{"formula": "NaSrSnNbO6", "sg": "F-43m", "xc": "DFT (r2SCAN)", "conventional cell volume (Z = 4) [Å³]": 515.3}
{"formula": "Pt3Ga7", "sg": "Im-3m", "xc": "DFT-PBE", "conventional cell volume (40 atoms) [Å³]": 704.4}
{"formula": "Ge2STe", "sg": "Pm", "xc": "PET-OMAD-S (machine-learned potential)", "conventional cell volume [Å³]": 97.09, "number of atoms in the cell": 4, "volume per atom [Å³]": 24.27}
{"formula": "BaRu2P2", "sg": "I4/mmm", "xc": "DFT-PBEsol", "conventional cell volume [Å³]": 192.4, "number of atoms in the cell": 10, "volume per atom [Å³]": 19.24}
{"formula": "TaRh2Al", "sg": "P4/mmm", "xc": "rSCAN", "conventional cell volume (Z = 1) [Å³]": 57.71}
{"formula": "VMoRhIr", "sg": "Pmmm", "xc": "DFT (r2SCAN)", "conventional cell volume [Å³]": 56.32, "number of atoms in the cell": 4}
{"formula": "DyY3S6", "sg": "P21/m", "xc": "r²SCAN+rVV10", "conventional cell volume [Å³]": 426.8, "number of atoms in the cell": 20}
{"formula": "CoNi3Si8", "sg": "Pm-3m", "xc": "MACE-MPA-0 (machine-learned potential)", "conventional cell volume [Å³]": 159.2, "number of atoms in the cell": 12}
{"formula": "half-Heusler DyNiSb", "xc": "MACE-MPA-0 (machine-learned potential)", "conventional cell volume (Z = 4) [Å³]": 257.6, "volume per atom [Å³]": 21.46}
{"formula": "BaCaNiSbO6", "sg": "F-43m", "xc": "BLYP", "conventional cell volume [Å³]": 527.8, "number of atoms in the cell": 40}
{"formula": "YIn2ScO6", "sg": "P1", "xc": "DFT (r2SCAN)", "conventional cell volume (Z = 2) [Å³]": 265.3}
{"formula": "TaV2C2", "sg": "Immm", "xc": "DFT-PBEsol", "conventional cell volume (10 atoms) [Å³]": 111.6, "volume per atom [Å³]": 11.16}
{"formula": "K2Co3PdO6", "sg": "C2/m", "xc": "PBE+U", "conventional cell volume [Å³]": 398.2, "number of atoms in the cell": 24, "volume per atom [Å³]": 16.59}
{"formula": "HfZrTi2Si4", "sg": "Pm", "xc": "hybrid DFT (HSE06)", "conventional cell volume (8 atoms) [Å³]": 127.3, "volume per atom [Å³]": 15.91}
{"formula": "LiZr2NiIn", "sg": "Cmmm", "xc": "DFT (LDA)", "conventional cell volume (Z = 4) [Å³]": 346.7}
{"formula": "Mn2Au", "sg": "C2/c", "xc": "DFT (r2SCAN)", "conventional cell volume [Å³]": 188.3, "number of formula units Z": 4}
{"formula": "RbHg2InBr8", "sg": "P-1", "xc": "r²SCAN+rVV10", "conventional cell volume (12 atoms) [Å³]": 397.9}
{"formula": "SrAg2Se2", "sg": "P-3m1", "xc": "DFT (r2SCAN)", "conventional cell volume [Å³]": 124.2, "number of atoms in the cell": 5}
{"formula": "BiIn2GaS6", "sg": "R3", "xc": "DFT-PBE", "conventional cell volume (hexagonal axes) [Å³]": 694.1, "number of atoms in the cell": 30, "volume per atom [Å³]": 23.14}
{"formula": "rock salt lanthanum monoselenide", "xc": "DFT-PBE", "conventional cell volume (Z = 4) [Å³]": 227.4}
{"formula": "CI4 (carbon tetraiodide)", "sg": "Fdd2", "xc": "PET-MAD-S 1.6+D3(BJ) (machine-learned potential)", "conventional cell volume (Z = 8) [Å³]": 1511}
{"formula": "In3GaSbAs3", "sg": "Pmm2", "xc": "DFT-PBEsol", "conventional cell volume [Å³]": 226.7, "number of atoms in the cell": 8, "volume per atom [Å³]": 28.34}
{"formula": "Ba2MgAl7", "sg": "C222", "xc": "r²SCAN+rVV10", "conventional cell volume (Z = 2) [Å³]": 482.2}
{"formula": "Mo2RuNi", "sg": "I4/mmm", "xc": "DFT-PBEsol", "conventional cell volume (Z = 2) [Å³]": 108.2, "volume per atom [Å³]": 13.53}
{"formula": "Fe3Ni2", "sg": "P-3m1", "xc": "PET-OMat-S (machine-learned potential)", "conventional cell volume (Z = 1) [Å³]": 64.24}
{"formula": "CuHfNS", "sg": "R-3m", "xc": "DFT (r2SCAN)", "conventional cell volume (hexagonal axes) [Å³]": 334.3, "number of atoms in the cell": 24}
{"formula": "ZrTiGe2O8", "sg": "I-4", "xc": "DFT-PBEsol", "conventional cell volume [Å³]": 237.6, "number of formula units Z": 2}
{"formula": "Li3SbS4", "sg": "I4/mmm", "xc": "DFT (r2SCAN)", "conventional cell volume [Å³]": 282.0, "number of formula units Z": 2}
{"formula": "BaZn3In", "sg": "I4mm", "xc": "vdW-DF3-opt2", "conventional cell volume [Å³]": 235.0, "number of formula units Z": 2}
{"formula": "Cu6CrO8", "sg": "P-1", "xc": "DFT (r2SCAN)", "conventional cell volume (15 atoms) [Å³]": 155.4}
{"formula": "Cu2CdGeS4 (copper cadmium germanium sulfide)", "sg": "Ama2", "xc": "DFT (r2SCAN)", "conventional cell volume [Å³]": 644.6, "number of atoms in the cell": 32}
{"formula": "WFe", "sg": "Cmmm", "xc": "DFT (r2SCAN)", "conventional cell volume (12 atoms) [Å³]": 156.5}